Simulation summary

Li3Mn3RhS8 (R-3m) | r²SCAN | hull distance: 33 meV atom⁻¹ | cohesion energy: 3.91 eV atom⁻¹ | total DOS at the Fermi energy: 0.30 per eV per atom | γ_bare: 10.6 mJ/(mol K²) | theoretical density: 3.58 g/cm3
Ba2CeFeO6 (Fm-3m) | r²SCAN+U | hull distance: 33 meV atom⁻¹ | total DOS at the Fermi energy: 0.22 per eV per atom | γ_bare: 5.1 mJ/(mol K²) | theoretical density: 6.44 g/cm3
TiPt2Cu (Pmmn) | r²SCAN | hull distance: 17 meV atom⁻¹ | cohesion energy: 5.79 eV atom⁻¹ | total DOS at the Fermi energy: 0.42 per eV per atom | γ_bare: 3.92 mJ/(mol K²) | theoretical density: 14.59 g/cm3 | SOC-corrected formation energy: -0.787 eV atom⁻¹
TiCu6Zn6 (Immm) | r²SCAN | hull distance: 50 meV atom⁻¹ | cohesion energy: 2.93 eV atom⁻¹ | total DOS at the Fermi energy: 0.39 per eV per atom | γ_bare: 12.0 mJ/(mol K²) | theoretical density: 7.92 g/cm3
YZr5P6 (C2/m) | r²SCAN | hull distance: 45 meV atom⁻¹ | cohesion energy: 5.97 eV atom⁻¹ | total DOS at the Fermi energy: 0.40 per eV per atom | γ_bare: 11.3 mJ/(mol K²) | theoretical density: 5.29 g/cm3
SrAuZnSn2 (I-4m2) | r²SCAN | hull distance: 42 meV atom⁻¹ | cohesion energy: 3.11 eV atom⁻¹ | total DOS at the Fermi energy: 0.24 per eV per atom | γ_bare: 2.85 mJ/(mol K²) | theoretical density: 7.82 g/cm3 | SOC-corrected formation energy: -0.467 eV atom⁻¹
ZrPd2Au (I4/mmm) | r²SCAN | hull distance: 2 meV atom⁻¹ | cohesion energy: 5.08 eV atom⁻¹ | total DOS at the Fermi energy: 0.33 per eV per atom | γ_bare: 3.12 mJ/(mol K²) | theoretical density: 12.44 g/cm3 | SOC-corrected formation energy: -0.764 eV atom⁻¹
ZrTi3Fe4 (P4/mmm) | r²SCAN | hull distance: 76 meV atom⁻¹ | cohesion energy: 4.93 eV atom⁻¹ | total DOS at the Fermi energy: 0.64 per eV per atom | γ_bare: 12.08 mJ/(mol K²) | theoretical density: 6.61 g/cm3
Ba2Sn8Sb (P-1) | r²SCAN | hull distance: 123 meV atom⁻¹ | cohesion energy: 3.27 eV atom⁻¹ | total DOS at the Fermi energy: 0.42 per eV per atom | γ_bare: 11.0 mJ/(mol K²) | theoretical density: 6.55 g/cm3 | SOC-corrected formation energy: -0.294 eV atom⁻¹
LaNiPdGa (P-6m2) | r²SCAN | hull distance: 52 meV atom⁻¹ | cohesion energy: 4.54 eV atom⁻¹ | total DOS at the Fermi energy: 0.60 per eV per atom | γ_bare: 5.68 mJ/(mol K²) | theoretical density: 7.95 g/cm3
CaYPt10 (Pmmm) | r²SCAN | hull distance: 0.0 meV atom⁻¹ | cohesion energy: 5.92 eV atom⁻¹ | total DOS at the Fermi energy: 0.65 per eV per atom | γ_bare: 18.5 mJ/(mol K²) | theoretical density: 15.91 g/cm3 | SOC-corrected formation energy: -0.645 eV atom⁻¹
Y2Cu3AgGa4 (P-4m2) | r²SCAN | hull distance: 27 meV atom⁻¹ | cohesion energy: 3.87 eV atom⁻¹ | total DOS at the Fermi energy: 0.44 per eV per atom | γ_bare: 10.3 mJ/(mol K²) | theoretical density: 7.19 g/cm3
V6CrRu (Cmmm) | r²SCAN | hull distance: 26 meV atom⁻¹ | cohesion energy: 4.89 eV atom⁻¹ | total DOS at the Fermi energy: 1.10 per eV per atom | γ_bare: 20.64 mJ/(mol K²) | theoretical density: 7.38 g/cm3
CaMgGa2Al (I-4m2) | r²SCAN | hull distance: 0.0 meV atom⁻¹ | cohesion energy: 3.03 eV atom⁻¹ | total DOS at the Fermi energy: 0.22 per eV per atom | γ_bare: 2.55 mJ/(mol K²) | theoretical density: 3.67 g/cm3
TiNbIr2 (P4/mmm) | r²SCAN | hull distance: 0.0 meV atom⁻¹ | cohesion energy: 7.14 eV atom⁻¹ | total DOS at the Fermi energy: 0.30 per eV per atom | γ_bare: 2.88 mJ/(mol K²) | theoretical density: 14.19 g/cm3 | SOC-corrected formation energy: -0.794 eV atom⁻¹
HfNiPdSn (F-43m) | r²SCAN | hull distance: 124 meV atom⁻¹ | cohesion energy: 5.15 eV atom⁻¹ | total DOS at the Fermi energy: 0.43 per eV per atom | γ_bare: 4.00 mJ/(mol K²) | theoretical density: 11.66 g/cm3 | SOC-corrected formation energy: -0.548 eV atom⁻¹